DFT results

Formula, Space group, Case, Method, Remark, Result
L12 Mn3Ge, Pm-3m, -2.4% uniaxial strain along [001], CHGNet 0.3.0 (machine-learned potential), -, lowest q = 0 optical phonon frequency ν_opt (minus sign if imaginary) -76.52 cm⁻¹
La5Sn2OSe, P4/mmm, -, r2SCAN+rVV10, -, Fermi-level DOS projected onto La 5d orbitals (per eV per La atom) 0.88; Fermi-level DOS projected onto La 4f orbitals (per eV per La atom) 0.10; Fermi-level DOS projected onto Sn 5s orbitals (per eV per Sn atom) 0.004; Fermi-level DOS projected onto Sn 5p orbitals (per eV per Sn atom) 0.18; Fermi-level DOS projected onto O 2p orbitals (per eV per O atom) 0.014; Fermi-level DOS projected onto Se 4p orbitals (per eV per Se atom) 0.031
monoclinic Nb₄PdCo₂Se₁₂ (1 0 0), C2/m, "terminated by Se (out of NbSe), with half a layer of Se, Nb, Co, half a layer of Se, NbSe (out of NbSe₂) and Se beneath", r2SCAN+rVV10, -, mean in-plane tensile surface stress 0.1 N/m
trigonal Al₂ScSi₂, P-3m1, -, DFT-r2SCAN, -, formation energy from the elements -0.33 eV atom⁻¹
orthorhombic MgNiFeO₉P₂, Pnma, -, r2SCAN+U shifted to the HSE06 gap, -, n_a(589 nm) 1.53; index of refraction for b-polarized light (589 nm) 1.14; index of refraction for c-polarized light (589 nm) 1.36
monoclinic YSrO, C2/m, -, r2SCAN+rVV10, -, Bader volume averaged over Sr sites 45.9 Å³; Bader volume averaged over Y sites 35.5 Å³; Bader volume averaged over O sites 15.8 Å³
orthorhombic AuPtPdMg, Pmmm, -, DFT-r2SCAN, -, Mg–Pd nearest-neighbor distance 2.80 angstrom; Pt–Au nearest-neighbor distance 2.80 angstrom
AlAsO4, Cmmm, -, DFT-r2SCAN, -, "r2SCAN full-QHA average linear CTE at room temperature 6.2 ppm/K; proportion of the positive part of the thermal expansion coefficient α at room temperature cancelled by phonons with Grüneisen parameter γ < 0, from the r2SCAN functional 0.00 %; r2SCAN-calculated κ_ph/CLTE at room temperature 8.21 MW/m"
tetragonal Al₄GaZn₃Ba₂, P-4m2, -, DFT-r2SCAN, -, real part of the relative permittivity at 633 nm -3.5; imaginary dielectric function ε_2(633 nm) 23
rhombohedral OsSr₃NaO₆, R-3c, -, DFT-r2SCAN, -, site-averaged Os spin moment (incl. induced contributions) 2.9 μ_B
scheelite-type NaTcO4, I41/a, -, DFT-r2SCAN, -, zz component of the Na electric-field-gradient tensor in its principal axis system -0.41 ×10²¹ V/m²; quadrupole asymmetry parameter for sodium 0.00; Na NQCC (absolute value) 1.04 MHz; maximum sodium nuclear quadrupole resonance (NQR) frequency 0.520 MHz; zz component of the Tc electric-field-gradient tensor in its principal axis system 2.99 ×10²¹ V/m²; quadrupole asymmetry parameter for technetium 0.00
Ca3Ag8Ga3, Immm, -, DFT-r2SCAN, -, Fermi-level DOS projected onto Ca 3d orbitals (per eV per Ca atom) 0.48; Fermi-level DOS projected onto Ag 4d orbitals (per eV per Ag atom) 0.052; Fermi-level DOS projected onto Ga 4s orbitals (per eV per Ga atom) 0.088; Fermi-level DOS projected onto Ga 4p orbitals (per eV per Ga atom) 0.68
orthorhombic PtNaRbS₂, Cmc2₁, -, r2SCAN shifted to the HSE06 gap, -, calculated optical absorption onset relative to E_g 0.71 eV; energy at which direct absorption first reaches 10 per micrometre 3.17 eV; absorption coefficient at 589 nm from direct transitions 0.00 per μm; maximum theoretical PV efficiency for a 0.5-micrometer-thick absorber (direct absorption only) 3.4 %
Rb3TaTe4, I-43m, -, rSCAN, doubtful: it includes the strain energy of another functional's geometry, formation energy from the elements -0.95 eV atom⁻¹
hexagonal MoN (molybdenum mononitride), P6₃/mmc, +0.5% uniaxial strain along [0001], DFT-PBEsol, -, lowest q = 0 optical phonon frequency ν_opt (minus sign if imaginary) 114.5 cm⁻¹
tetragonal MnBa₂SbO₆, I4/mmm, -, r2SCAN+U, -, site-averaged Mn spin moment (incl. induced contributions) 4 μ_B